{"formula": "NbTiMo2", "sg": "Cmmm", "case": "on the lattice of NbWMo2", "xc": "DFT (LDA)", "electronic density of states near the Fermi level (within about 0.2 eV) [states/eV per atom]": 1.080, "mean Fermi velocity ⟨v_F⟩ [10⁵ m/s]": 4.023}
{"formula": "tetragonal SrAg2Si2", "sg": "#139", "xc": "DFT (LDA)", "electronic density of states near the Fermi level (within about 0.2 eV) [states/eV per atom]": 0.286}
{"formula": "rhombohedral WMoC", "sg": "#160", "xc": "DFT-PBE", "electronic density of states near the Fermi level (within about 0.2 eV) [states/eV per atom]": 0.498, "mean Fermi velocity ⟨v_F⟩ [10⁵ m/s]": 5.709}
{"formula": "iron(II) bromide (FeBr2)", "case": "atomically thin sheet, two layers, turned 180°, Br over Br", "xc": "DFT-PBE", "electronic density of states near the Fermi level (within about 0.2 eV) [states/eV per atom]": 0.861, "spin polarization near the Fermi level [%]": -100, "largest local spin magnetic moment μ_spin [Bohr magnetons]": 3.384}
{"formula": "tetragonal InZnSb", "sg": "#129", "xc": "LDA (VWN)", "electronic density of states near the Fermi level (within about 0.2 eV) [states/eV per atom]": 0.362}
{"formula": "hexagonal ScAuGe", "sg": "#186", "case": "at 2.5 GPa", "xc": "DFT (r2SCAN)", "remark": "doubtful", "electronic density of states near the Fermi level (within about 0.2 eV) [states/eV per atom]": 0.136}
{"formula": "TaTiRu2", "sg": "P4/mmm", "xc": "DFT (r2SCAN)", "electronic density of states near the Fermi level (within about 0.2 eV) [states/eV per atom]": 0.723, "mean Fermi velocity ⟨v_F⟩ [10⁵ m/s]": 3.328, "polarization-averaged intraband plasma energy [eV]": 4.500, "intraband plasma frequency ω_p (E ∥ ab) [eV]": 4.458, "c-axis Drude plasma frequency [eV]": 4.582, "product of resistivity and electron mean free path, averaged over directions [10⁻¹⁶ Ω m²]": 10.83}
{"formula": "monoclinic Hf5ZrN6", "sg": "#12", "case": "(100)-oriented surface, 14.5 Å film", "xc": "DFT-PBE", "electronic density of states near the Fermi level (within about 0.2 eV) [states/eV per atom]": 0.383}
{"formula": "hexagonal close-packed ruthenium", "case": "(0001)-oriented surface, 17.2 Å film", "xc": "DFT-PBE", "electronic density of states near the Fermi level (within about 0.2 eV) [states/eV per atom]": 1.016}
{"formula": "WC-type niobium nitride", "sg": "#187", "case": "+1% biaxial strain in the (11-20) plane", "xc": "revPBE", "electronic density of states near the Fermi level (within about 0.2 eV) [states/eV per atom]": 0.104, "elastic strain energy [meV/atom]": 4.427, "mean in-plane normal stress in the tension-positive convention [GPa]": 6.617}
{"formula": "trigonal Ti2RuAl", "sg": "#156", "xc": "DFT-PBEsol", "electronic density of states near the Fermi level (within about 0.2 eV) [states/eV per atom]": 0.823, "mean Fermi velocity ⟨v_F⟩ [10⁵ m/s]": 2.647, "Hill-averaged shear modulus G_H [GPa]": 54.99, "Young's modulus (Voigt–Reuss–Hill average) [GPa]": 146.1, "stiffness matrix element C11 [GPa]": 205.1, "stiffness matrix element C12 [GPa]": 96.27}
{"formula": "tetragonal Nb3B2", "sg": "#127", "case": "(100)-oriented surface, 9.2 Å film", "xc": "DFT-PBEsol", "electronic density of states near the Fermi level (within about 0.2 eV) [states/eV per atom]": 0.510}
{"formula": "Ru2CuAl", "sg": "Pmm2", "xc": "PW91", "electronic density of states near the Fermi level (within about 0.2 eV) [states/eV per atom]": 0.929, "mean Fermi velocity ⟨v_F⟩ [10⁵ m/s]": 2.849}
{"formula": "AlB2-type titanium diboride", "case": "-1.2% uniaxial strain along [1-100]", "xc": "DFT-PBEsol", "electronic density of states near the Fermi level (within about 0.2 eV) [states/eV per atom]": 0.124, "polarization-averaged intraband plasma energy [eV]": 3.667, "product of resistivity and electron mean free path, averaged over directions [10⁻¹⁶ Ω m²]": 22.86, "elastic strain energy [meV/atom]": 2.502, "σ (uniaxial, tension positive) [GPa]": -8.028}
{"formula": "WTaS4", "case": "atomically thin sheet", "xc": "MS2", "electronic density of states near the Fermi level (within about 0.2 eV) [states/eV per atom]": 0.391}
{"formula": "orthorhombic indium antimonide (InSb)", "sg": "#44", "case": "(100)-oriented surface, 14.0 Å film", "xc": "DFT-PBE", "remark": "doubtful", "electronic density of states near the Fermi level (within about 0.2 eV) [states/eV per atom]": 0.437}